Computed values

[LDA] Ag3Nb in Fm-3m, cubic: compression modulus = 174 GPa
[r²SCAN] Zn2AuMg5 in I4/mcm, tetragonal: compression modulus = 57 GPa
[PBEsol] Ga3AgLa2 in Cm, monoclinic: compression modulus = 69 GPa
[r²SCAN] Mn3VZr2 in P63/mmc, hexagonal: compression modulus = 78 GPa
[r2SCAN+U] ScMnSr2O6 in Fm-3m, cubic: compression modulus = 163 GPa
[r2SCAN+rVV10] BiRhY2 in P21/m, monoclinic: compression modulus = 78 GPa
[r²SCAN] HoRbO2 in R-3m, rhombohedral: compression modulus = 91 GPa
[r²SCAN] SrGeB2O6 in R-3, rhombohedral: compression modulus = 132 GPa